Calculated properties

GGA-PBEsol gives potassium metaborate (KBO2) (space group C2/m, No. 12) a mean distance from K to its 2 nearest neighbours of 2.752 Å.